Within r2SCAN+rVV10, Rb₃TaTe₂S₂ (space group Fmm2, #42) is found to have an electric field gradient V_zz at Ta of -8.77 ×10²¹ V/m², a Ta quadrupolar asymmetry parameter η_Q of 0.39, an abs(C_Q) for Ta of 673 MHz, a highest ν_NQR(Ta) of 142 MHz, an electric field gradient V_zz at Te of -8.44 ×10²¹ V/m² and a Te quadrupolar asymmetry parameter η_Q of 0.86.

Within DFT-r2SCAN, Na₃Li(NO₃)₄ (space group R32, #155) is found to have an electric field gradient V_zz at Na of -0.31 ×10²¹ V/m², a Na quadrupolar asymmetry parameter η_Q of 0.68, an abs(C_Q) for Na of 0.791 MHz, a highest ν_NQR(Na) of 0.425 MHz, an electric field gradient V_zz at Li of -0.029 ×10²¹ V/m² and a Li quadrupolar asymmetry parameter η_Q of 0.00.

NiAl3 (space group P42/n) was studied in DFT-r2SCAN, where its electric field gradient V_zz at Ni equals -1.03 ×10²¹ V/m², its Ni quadrupolar asymmetry parameter η_Q equals 0.88, its abs(C_Q) for Ni equals 4.03 MHz and its highest ν_NQR(Ni) equals 2.26 MHz.

the Sc-Ag-Sn compound Sc₂AgSn (space group P4/mmm, #123) was studied in DFT-r2SCAN, where its electric field gradient V_zz at Sc equals 1.61 ×10²¹ V/m², its Sc quadrupolar asymmetry parameter η_Q equals 0.94, its abs(C_Q) for Sc equals 8.54 MHz, its highest ν_NQR(Sc) equals 1.66 MHz, its electric field gradient V_zz at Ag equals -3.83 ×10²¹ V/m² and its Ag quadrupolar asymmetry parameter η_Q equals 0.00.

the Mg-Pd-Ga compound Mg₂PdGa₂ (space group C2/m, #12) was studied in DFT-r2SCAN, where its electric field gradient V_zz at Pd equals -3.65 ×10²¹ V/m², its Pd quadrupolar asymmetry parameter η_Q equals 0.87, its abs(C_Q) for Pd equals 58.2 MHz and its highest ν_NQR(Pd) equals 15.7 MHz.

Within DFT-r2SCAN, HfTi2Si2 (space group P4/mbm) is found to have an electric field gradient V_zz at Hf of -2.92 ×10²¹ V/m², a Hf quadrupolar asymmetry parameter η_Q of 0.00, an abs(C_Q) for Hf of 238 MHz, a highest ν_NQR(Hf) of 51.1 MHz, an electric field gradient V_zz at Ti of 0.60 ×10²¹ V/m² and a Ti quadrupolar asymmetry parameter η_Q of 0.38.

the silver gold tin telluride AgAu₂SnTe₄ (space group I4̄2m, #121) was studied in r2SCAN+rVV10, where its electric field gradient V_zz at Ag equals 1.38 ×10²¹ V/m², its Ag quadrupolar asymmetry parameter η_Q equals 0.00, its electric field gradient V_zz at Sn equals -0.03 ×10²¹ V/m², its electric field gradient V_zz at Te equals 32.6 ×10²¹ V/m² and its Te quadrupolar asymmetry parameter η_Q equals 0.42.

Within r2SCAN+rVV10, Sn₂SiS₄ (space group P2₁/m, #11) is found to have an electric field gradient V_zz at Si of -0.66 ×10²¹ V/m² and a Si quadrupolar asymmetry parameter η_Q of 0.47.